Calculated properties

Task: estimate the HSE06 result for Cs3Pb2F7 [Pnma].
Answer: theoretical E_g 5.0 eV